First-principles data

* yttrium molybdenum boride YMoB₄ (Pbam, #55): r2SCAN unit cell volume (24 atoms) 254.2 Å³, volume per atom 10.59 Å³
* nickel germanide NiGe₄ (I4/mmm, #139): r2SCAN unit cell volume 171.0 Å³, number of atoms in the cell 10, volume per atom 17.10 Å³
* magnesium copper silicide Mg₂CuSi₂ (P4/mbm, #127): mBEEF unit cell volume (10 atoms) 162.3 Å³
* hafnium vanadium tungsten silicide HfVWSi₆ (Fmm2, #42): PET-MAD-S 1.6 (machine-learned potential) unit cell volume (36 atoms) 499.2 Å³, volume per atom 13.87 Å³
* yttrium manganese boride YMn₂B₂ (I4/mmm, #139): LDA unit cell volume 112.1 Å³, number of formula units Z 2, volume per atom 11.21 Å³
* rhombohedral KNbO3 (R3m): HSE06 unit cell volume (hexagonal axes) 194.1 Å³, number of formula units Z 3
* ordered Si₀.₅Sn₀.₅ (I-4m2, #119): PBE unit cell volume 87.80 Å³, number of atoms in the cell 4
* ordered MgSn₀.₅Ge₀.₅Se₃ (R3, #146): PBEsol unit cell volume (hexagonal axes, 30 atoms) 697.3 Å³
* SrSiN2 (I-42d): PET-OMat-S+D3(BJ) (machine-learned potential) unit cell volume (16 atoms) 209.5 Å³, volume per atom 13.10 Å³
* intermetallic MgPt₂Al (P4/mmm, #123): r2SCAN unit cell volume 59.88 Å³, number of atoms in the cell 4
* ZrRh3B2 (P6/mmm): PBE unit cell volume (6 atoms) 76.53 Å³
* La₂SrSe₂F₄ (I4/mmm, #139): r2SCAN+D3(BJ) unit cell volume (Z = 2) 340.7 Å³, volume per atom 18.93 Å³
* lanthanum iron molybdenum carbide LaFeMoC₂ (I-4m2, #119): HSE06 unit cell volume 134.0 Å³, number of formula units Z 2
* Ga₃P₂As (I-4m2, #119): PBEsol unit cell volume 250.8 Å³, number of atoms in the cell 12, volume per atom 20.90 Å³
* intermetallic LuTbMn₄ (F-43m, #216): SevenNet-0 (machine-learned potential) unit cell volume 373.1 Å³, number of formula units Z 4, volume per atom 15.55 Å³
* TaSi₃C₂Ge₂ (P3m1, #156): GFN1-xTB (tight binding) unit cell volume (Z = 1) 122.7 Å³